Crystal & Space group & Theory & Result \\
\hline
Sn2MgSrLi & I-4m2 & r2SCAN meta-GGA & imaginary part of the interband dielectric function at 0.5 eV 7.9; imaginary part of the interband dielectric function at 0.75 eV 4.4; imaginary part of the interband dielectric function at 1 eV 4.3; imaginary part of the interband dielectric function at 1.25 eV 7.9; imaginary part of the interband dielectric function at 1.5 eV 12; imaginary part of the interband dielectric function at 2 eV 19 \\
Sn2Pt7Sr3 & R-3m & r2SCAN meta-GGA & imaginary part of the interband dielectric function at 0.5 eV 66; imaginary part of the interband dielectric function at 0.75 eV 51; imaginary part of the interband dielectric function at 1 eV 45; imaginary part of the interband dielectric function at 1.25 eV 38; imaginary part of the interband dielectric function at 1.5 eV 25; imaginary part of the interband dielectric function at 2 eV 15 \\
In5AgSr & P4/mmm & r2SCAN meta-GGA & imaginary part of the interband dielectric function at 3 eV 7.3; imaginary part of the interband dielectric function at 5 eV 3.5 \\
AuPd3Zr2 & P4mm & r2SCAN meta-GGA & imaginary part of the interband dielectric function at 3 eV 15; imaginary part of the interband dielectric function at 5 eV 12 \\
La2In3Ge3 & Pmmm & r2SCAN meta-GGA & imaginary part of the interband dielectric function at 0.5 eV 97; imaginary part of the interband dielectric function at 0.75 eV 55; imaginary part of the interband dielectric function at 1 eV 43; imaginary part of the interband dielectric function at 1.25 eV 36; imaginary part of the interband dielectric function at 1.5 eV 29; imaginary part of the interband dielectric function at 2 eV 19 \\
Al2GaTi3 & Cmmm & r2SCAN meta-GGA & imaginary part of the interband dielectric function at 0.5 eV 41; imaginary part of the interband dielectric function at 0.75 eV 29; imaginary part of the interband dielectric function at 1 eV 20; imaginary part of the interband dielectric function at 1.25 eV 19; imaginary part of the interband dielectric function at 1.5 eV 18; imaginary part of the interband dielectric function at 2 eV 17 \\
Cu6TiGeSe8 & F-43m & r2SCAN meta-GGA & imaginary part of the interband dielectric function at 0.5 eV 22; imaginary part of the interband dielectric function at 0.75 eV 13; imaginary part of the interband dielectric function at 1 eV 3.5; imaginary part of the interband dielectric function at 1.25 eV 3.2; imaginary part of the interband dielectric function at 1.5 eV 6.0; imaginary part of the interband dielectric function at 2 eV 5.8 \\
Pt2ScSr & P4/mmm & r2SCAN meta-GGA & imaginary part of the interband dielectric function at 3 eV 8.7; imaginary part of the interband dielectric function at 5 eV 10 \\
NiBaSb & P213 & r2SCAN+rVV10 & imaginary part of the interband dielectric function at 0.5 eV 63; imaginary part of the interband dielectric function at 0.75 eV 8.5; imaginary part of the interband dielectric function at 1 eV 11; imaginary part of the interband dielectric function at 1.25 eV 19; imaginary part of the interband dielectric function at 1.5 eV 21; imaginary part of the interband dielectric function at 2 eV 12 \\
Sn2Sr6Si & P-62m & r2SCAN meta-GGA & imaginary part of the interband dielectric function at 3 eV 8.7; imaginary part of the interband dielectric function at 5 eV 4.8 \\
Zn2Pt5Mg & I4/mmm & r2SCAN meta-GGA & imaginary part of the interband dielectric function at 3 eV 12; imaginary part of the interband dielectric function at 5 eV 5.9 \\
AlMn4SiC2 & P-6m2 & r2SCAN meta-GGA & imaginary part of the interband dielectric function at 3 eV 15; imaginary part of the interband dielectric function at 5 eV 13 \\
In2Mg4Sr3 & C2/m & r2SCAN meta-GGA & imaginary part of the interband dielectric function at 0.5 eV 62; imaginary part of the interband dielectric function at 0.75 eV 64; imaginary part of the interband dielectric function at 1 eV 44; imaginary part of the interband dielectric function at 1.25 eV 26; imaginary part of the interband dielectric function at 1.5 eV 20; imaginary part of the interband dielectric function at 2 eV 9.1 \\
CrIn2F4 & I4/mmm & r2SCAN+U & imaginary part of the interband dielectric function at 3 eV 0.37; imaginary part of the interband dielectric function at 5 eV 3.0 \\
Sr2YbReO6 & Fm-3m & r2SCAN meta-GGA & imaginary part of the interband dielectric function at 0.5 eV 13; imaginary part of the interband dielectric function at 0.75 eV 8.1; imaginary part of the interband dielectric function at 1 eV 3.5; imaginary part of the interband dielectric function at 1.25 eV 0.54; imaginary part of the interband dielectric function at 1.5 eV 0.71; imaginary part of the interband dielectric function at 2 eV 1.0 \\